At the r2SCAN meta-GGA level, Zr4VSe8 (C2/m) shows a dNN(V–Se) of 2.62 angstrom and a dNN(Zr–Se) of 2.67 angstrom.
According to r2SCAN meta-GGA, LiHg2AlSe4 (I-4) ((110) in-plane biaxial strain of +1%) (remark: without LO-TO splitting) has a highest Γ-point phonon frequency of 358 1/cm.
At the HSE06 with spin–orbit coupling level, holes in Ba(BF4)(PF6) (P-62m) (remark: The holes are so heavy that they may hop rather than move in bands, which the calculation assumes) shows an absolute Seebeck coefficient S(T = 300 K) at doping level N = 1e+18 cm⁻³ of 775 μV K⁻¹, an absolute Seebeck coefficient S(T = 300 K) at doping level N = 1e+19 cm⁻³ of 577 μV K⁻¹, an absolute Seebeck coefficient S(T = 300 K) at doping level N = 1e+20 cm⁻³ of 379 μV K⁻¹ and an absolute Seebeck coefficient S(T = 300 K) at doping level N = 1e+21 cm⁻³ of 182 μV K⁻¹.
At the r2SCAN with HSE06 band edges level, F on O's site in LaNbO4 (I41/a) shows an unpaired electron count at charge +1 of 0.00 and an unpaired electron count at charge 0 of 1.
According to r2SCAN meta-GGA, DyMgIn (P-62m) has an interband ε2 at 0.5 eV of 22, an interband ε2 at 0.75 eV of 32, an interband ε2 at 1 eV of 42, an interband ε2 at 1.25 eV of 38, an interband ε2 at 1.5 eV of 40 and an interband ε2 at 2 eV of 24.
According to r2SCAN meta-GGA, Ca5Al2Bi (I4/mcm) has a mean atomic volume of 31.4 Å3/atom.
According to HSE06 hybrid DFT, CaZn(CO3)2 (R-3) has a calculated band-gap energy of 6.18 eV.
At the r2SCAN meta-GGA level, a neutral missing Ge atom in Al6Ge5 (R-3c) (18e site (0.35, 0, 0.25), under Ge-rich conditions) shows an energy of formation with atoms fixed at their unrelaxed positions of 2.86 eV and a change in net magnetic moment of 0.0 μ_B.
At the r2SCAN meta-GGA level, SnB2O3F2 (P31m) shows an average atomic basin volume of tin from Bader analysis of 20.1 Å3, an average atomic basin volume of boron from Bader analysis of 1.1 Å3, an average atomic basin volume of oxygen from Bader analysis of 12.4 Å3 and an average atomic basin volume of fluorine from Bader analysis of 12.2 Å3.
According to r2SCAN+rVV10, AgScP2Se6 (P-31c) has a hull distance of 0.0 meV per atom, a cohesion energy of 3.70 eV/atom and a D_calc of 4.71 g/cm^3.
According to HISS, a (110) slab of ScHfIr2 (P4/mmm) (8.8 Å thick layer) has a calculated band-gap energy of 0.00 eV.
At the r2SCAN+rVV10 level, celestite (SrSO4) shows a C33 of 138 GPa, a C44 of 7.0 GPa and a C66 of 29.8 GPa.